Computed values

RbLi(NH2)2 (space group Pnma); r2SCAN+rVV10 and r2SCAN; electron Fröhlich parameter αe: 3.12; polaron binding energy for electrons: 131 meV; electron polaron effective mass: 0.93 mₑ; Fröhlich polaron coupling constant for holes: 7.79; average LO phonon energy: 40 meV
Sr2Zn2O2TeSe (space group P3m1); r2SCAN; electron Fröhlich parameter αe: 1.05; polaron binding energy for electrons: 36 meV; electron polaron effective mass: 0.28 mₑ; Fröhlich polaron coupling constant for holes: 1.94; h⁺ polaron binding energy: 68 meV
Sr2ZnAsN (space group P21/m); r2SCAN; electron Fröhlich parameter αe: 1.34; polaron binding energy for electrons: 47 meV; electron polaron effective mass: 1.0 mₑ; Fröhlich polaron coupling constant for holes: 1.01; h⁺ polaron binding energy: 35 meV; m_pol (holes): 0.35 mₑ
InGaSeS (space group P-3m1); r2SCAN+rVV10 and r2SCAN; electron Fröhlich parameter αe: 0.306; polaron binding energy for electrons: 10 meV; electron polaron effective mass: 0.16 mₑ; Fröhlich polaron coupling constant for holes: 0.638; h⁺ polaron binding energy: 22 meV; m_pol (holes): 0.42 mₑ
Lu2O2(O2) (space group C2/m); r2SCAN; electron Fröhlich parameter αe: 4.75; polaron binding energy for electrons: 327 meV; electron polaron effective mass: 15 mₑ; Fröhlich polaron coupling constant for holes: 3.53; h⁺ polaron binding energy: 238 meV; m_pol (holes): 5.2 mₑ
SrCu2F8 (space group C2/m); r2SCAN+rVV10 and r2SCAN; electron Fröhlich parameter αe: 7.24; average LO phonon energy: 32 meV
SnS2 (space group R-3m); r2SCAN+rVV10 and r2SCAN; electron Fröhlich parameter αe: 1.06; polaron binding energy for electrons: 39 meV; electron polaron effective mass: 0.71 mₑ; Fröhlich polaron coupling constant for holes: 1.72; h⁺ polaron binding energy: 65 meV; m_pol (holes): 2.0 mₑ
Ca2NI (space group P63/mmc); r2SCAN; electron Fröhlich parameter αe: 1.85; polaron binding energy for electrons: 85 meV; electron polaron effective mass: 1.0 mₑ; average LO phonon energy: 45 meV
half-Heusler HfCoSb; r2SCAN; electron Fröhlich parameter αe: 0.503; polaron binding energy for electrons: 18 meV; electron polaron effective mass: 1.6 mₑ; average LO phonon energy: 35 meV
KHC4O4Cl2 (space group P1); r2SCAN; electron Fröhlich parameter αe: 8.72; Fröhlich polaron coupling constant for holes: 9.36; average LO phonon energy: 49 meV
ZnBeSe2 (space group Pna21); r2SCAN; electron Fröhlich parameter αe: 0.435; polaron binding energy for electrons: 18 meV; electron polaron effective mass: 0.22 mₑ; Fröhlich polaron coupling constant for holes: 0.848; h⁺ polaron binding energy: 34 meV; m_pol (holes): 0.98 mₑ
ZnBeTe2 (space group R3m); r2SCAN+rVV10 and r2SCAN; electron Fröhlich parameter αe: 0.359; polaron binding energy for electrons: 13 meV; electron polaron effective mass: 0.34 mₑ; Fröhlich polaron coupling constant for holes: 0.387; h⁺ polaron binding energy: 14 meV; m_pol (holes): 0.43 mₑ
cotunnite-type SnCl2 (space group Pnma); r2SCAN+rVV10 and r2SCAN; electron Fröhlich parameter αe: 5.39; polaron binding energy for electrons: 134 meV; Fröhlich polaron coupling constant for holes: 5.43; h⁺ polaron binding energy: 139 meV; average LO phonon energy: 23 meV
Mg2ZrSnO6 (space group R3); r2SCAN; electron Fröhlich parameter αe: 1.79; polaron binding energy for electrons: 147 meV; electron polaron effective mass: 0.72 mₑ; average LO phonon energy: 80 meV
BaTe3 (space group P-421m); r2SCAN+rVV10 and r2SCAN; electron Fröhlich parameter αe: 1.07; polaron binding energy for electrons: 15 meV; electron polaron effective mass: 0.72 mₑ; average LO phonon energy: 13 meV
thortveitite-type Zn2P2O7; r2SCAN; electron Fröhlich parameter αe: 2.90; polaron binding energy for electrons: 158 meV; electron polaron effective mass: 0.78 mₑ; Fröhlich polaron coupling constant for holes: 5.69; average LO phonon energy: 52 meV
sphalerite ZnSe; r2SCAN; electron Fröhlich parameter αe: 0.377; polaron binding energy for electrons: 12 meV; electron polaron effective mass: 0.13 mₑ; Fröhlich polaron coupling constant for holes: 0.850; h⁺ polaron binding energy: 26 meV; m_pol (holes): 0.81 mₑ
PbZr3O8 (space group I-42m); r2SCAN; electron Fröhlich parameter αe: 2.65; polaron binding energy for electrons: 155 meV; electron polaron effective mass: 1.6 mₑ; average LO phonon energy: 56 meV
AlPS4 (space group I222); r2SCAN+rVV10 and r2SCAN; electron Fröhlich parameter αe: 0.915; polaron binding energy for electrons: 54 meV; electron polaron effective mass: 1.2 mₑ; Fröhlich polaron coupling constant for holes: 1.13; h⁺ polaron binding energy: 65 meV; m_pol (holes): 2.2 mₑ
suolunite (Ca2Si2O5(OH)2·H2O); r2SCAN; electron Fröhlich parameter αe: 2.49; polaron binding energy for electrons: 176 meV; electron polaron effective mass: 0.78 mₑ; Fröhlich polaron coupling constant for holes: 8.00; average LO phonon energy: 68 meV
Ag2TeO3 (space group P21/c); r2SCAN; electron Fröhlich parameter αe: 2.46; polaron binding energy for electrons: 81 meV; electron polaron effective mass: 1.7 mₑ; Fröhlich polaron coupling constant for holes: 3.54; h⁺ polaron binding energy: 119 meV; m_pol (holes): 4.9 mₑ
BiSbF8 (space group P21/m); r2SCAN+rVV10 and r2SCAN; electron Fröhlich parameter αe: 5.31; polaron binding energy for electrons: 225 meV; Fröhlich polaron coupling constant for holes: 13.0; average LO phonon energy: 39 meV
CuSnIrS4 (space group Imma); r2SCAN; electron Fröhlich parameter αe: 0.331; polaron binding energy for electrons: 7.9 meV; electron polaron effective mass: 0.49 mₑ; Fröhlich polaron coupling constant for holes: 0.490; h⁺ polaron binding energy: 12 meV; m_pol (holes): 0.75 mₑ
MgSc2SnO6 (space group R3); r2SCAN; electron Fröhlich parameter αe: 1.78; polaron binding energy for electrons: 150 meV; electron polaron effective mass: 0.83 mₑ; average LO phonon energy: 83 meV
double perovskite Ba2InNbO6; r2SCAN; electron Fröhlich parameter αe: 4.47; polaron binding energy for electrons: 312 meV; Fröhlich polaron coupling constant for holes: 3.93; h⁺ polaron binding energy: 272 meV; average LO phonon energy: 65 meV
Sr3AsN (space group Pnma); r2SCAN+rVV10 and r2SCAN; electron Fröhlich parameter αe: 1.44; polaron binding energy for electrons: 51 meV; electron polaron effective mass: 0.64 mₑ; Fröhlich polaron coupling constant for holes: 1.77; h⁺ polaron binding energy: 63 meV; m_pol (holes): 1.1 mₑ
ordered MgTe0.5Se0.5 (space group R3m); r2SCAN+rVV10 and r2SCAN; electron Fröhlich parameter αe: 0.642; polaron binding energy for electrons: 25 meV; electron polaron effective mass: 0.25 mₑ; Fröhlich polaron coupling constant for holes: 1.38; h⁺ polaron binding energy: 54 meV; m_pol (holes): 1.4 mₑ
MgGaAlTe4 (space group I-4); r2SCAN+rVV10 and r2SCAN; electron Fröhlich parameter αe: 0.470; polaron binding energy for electrons: 14 meV; electron polaron effective mass: 0.38 mₑ; average LO phonon energy: 29 meV
ZnBe3Te4 (space group P-43m); r2SCAN; electron Fröhlich parameter αe: 0.278; polaron binding energy for electrons: 12 meV; electron polaron effective mass: 0.33 mₑ; Fröhlich polaron coupling constant for holes: 0.357; h⁺ polaron binding energy: 16 meV; m_pol (holes): 0.53 mₑ
Sr2Cu2ZnO2S2 (space group I4/mmm); r2SCAN; electron Fröhlich parameter αe: 1.08; polaron binding energy for electrons: 40 meV; electron polaron effective mass: 0.28 mₑ; average LO phonon energy: 37 meV
LiBr·H2O (space group Cmcm); r2SCAN; electron Fröhlich parameter αe: 2.91; polaron binding energy for electrons: 128 meV; electron polaron effective mass: 0.72 mₑ; average LO phonon energy: 42 meV
Cd3SeS2 (space group Fdd2); r2SCAN+rVV10 and r2SCAN; electron Fröhlich parameter αe: 0.470; polaron binding energy for electrons: 15 meV; electron polaron effective mass: 0.14 mₑ; Fröhlich polaron coupling constant for holes: 1.17; h⁺ polaron binding energy: 39 meV; average LO phonon energy: 33 meV